First-principles data

Formula & Space group & Case & Method & Remark & Result \\
\hline
Sc$_3$ZrO$_6$ & P2$_1$/m & - & r²SCAN+rVV10 & - & net magnetic moment 0.0 μB/atom \\
PbNiO3 & R3c & - & hybrid DFT (HSE06) & - & largest atomic moment 1.69 μB; magnetisation 0.00 T; lead of parallel spins over the best other order -35 meV per magnetic atom \\
CoGe & Pnma & - & DFT (r2SCAN) & - & mean phonon frequency (Co) 219 cm-1; mean phonon frequency (Ge) 197 cm-1 \\
K$_2$Ti$_2$Sn$_2$O$_7$ & P$\bar{3}$m1 & - & DFT (r2SCAN) & - & calculated least direct gap with spin-orbit coupling 2.72 eV \\
Ba$_2$AgAl$_2$ & C2/c & - & DFT (r2SCAN) & - & shear modulus 14.6 GPa; Young's modulus 38.0 GPa; Poisson ratio 0.30; density 4.61 g/cm³; hydrostatic bulk modulus 31.5 GPa; universal anisotropy index 2.6 \\
YZrPd$_4$Al$_2$ & P$\bar{6}$m2 & - & DFT (r2SCAN) & - & wavelength (dip in reflectance) 580 nm; reflectance (dip in reflectance) 36 % \\
YPd & Pnma & - & DFT (r2SCAN) & - & elastic constant (C44) 38.1 GPa; elastic constant (C55) 27.5 GPa; elastic constant (C66) 34.7 GPa \\
RhPt$_2$ & P$\bar{3}$m1 & - & PET-OMAD-S (machine-learned potential) & - & formation energy 0.0 eV/atom \\
AgFeSi$_2$O$_6$ & C2/c & - & r²SCAN+U & without LO-TO splitting & highest zone-center phonon frequency 1034 cm-1 \\
Ag$_2$TeSe$_2$S & Cc & - & r²SCAN+rVV10 & - & bulk modulus 20 GPa \\
TbInSiO$_5$ & C2/c & - & DFT (r2SCAN) & 4f levels left out & calculated least direct gap 3.57 eV \\
Cs$_2$Mg$_3$ScF$_{12}$ & R$\bar{3}$m & - & DFT (r2SCAN) & - & field gradient Vzz (Cs) -0.27 ×10²¹ V/m²; field gradient's asymmetry (Cs) 0.00; quadrupole coupling size (Cs) 0.023 MHz; highest NQR line (Cs) 0.005 MHz; field gradient Vzz (Mg) 0.45 ×10²¹ V/m²; field gradient's asymmetry (Mg) 0.39 \\
Ca₂ThF₆ & P6₃/mmc & neutral Th vacancy defect, Th-rich & r²SCAN+rVV10 & - & formation energy -1.1 eV \\
AgAu$_{12}$In$_6$ & P$\bar{1}$ & - & DFT (r2SCAN) & - & electrons per atom (filled shells, Ag 4d) 9.8; band centre from the Fermi level (filled shells, Ag 4d) -4.57 eV; electrons per atom (filled shells, Au 5d) 9.7; band centre from the Fermi level (filled shells, Au 5d) -4.56 eV; electrons per atom (filled shells, In 5s) 1.3; band centre from the Fermi level (filled shells, In 5s) -5.47 eV \\
MgZr$_5$In$_4$ & P4/mmm & - & DFT (r2SCAN) & - & mean Bader basin volume (Mg) 9.6 Å³; mean Bader basin volume (Zr) 21.9 Å³; mean Bader basin volume (In) 25.4 Å³ \\
VP2 & C2/m & +1.6% uniaxial strain along [001], other dimensions held & DFT (PBEsol) & - & lowest optical phonon at the zone centre (negative if imaginary) 220.0 cm⁻¹ \\
Ag2Cr3TaS8 & Pmna & - & DFT (r2SCAN) & - & largest spin moment within a sphere 2.79 μB; best other order less best altermagnet -19 meV per magnetic atom \\
LaVN$_2$ & P4/mmm & - & DFT (PBEsol) & - & volume 13 Å³/atom \\
Zn5Al2S8 & I-4m2 & - & GW (G₀W₀@r²SCAN) & - & calculated band gap 4.1 eV \\
Ag$_2$SnTeSe$_2$ & Cmc2$_1$ & hydrogen interstitial defect, optimal growth conditions for forming the defect & r²SCAN+rVV10 with HSE06 band edges & - & formation energy with Fermi level at valence band top (charge +1) 0.81 eV; formation energy with Fermi level at valence band top (charge -1) 2.04 eV \\
Ca$_4$P$_2$Se & Cc & - & DFT (r2SCAN) & - & density 2.96 g/cm³; energy above competing phases -8 meV/atom; cohesive energy 4.14 eV/atom \\
TiAgAu & I4mm & lattice parameters set to TiPtAu values & hybrid DFT (HSE06) & - & net magnetic moment 0.2 μB/atom \\
Ba4Ta2O9 & P63/m & +2.4% uniaxial strain along [1-100] & DFT (PBEsol) & - & energy relative to the unstrained cell 2.869 meV/atom; uniaxial stress, positive in tension 2.202 GPa \\
NiGaCr4S8 & F-43m & - & hybrid DFT (HSE06) & - & calculated least direct gap 1.42 eV \\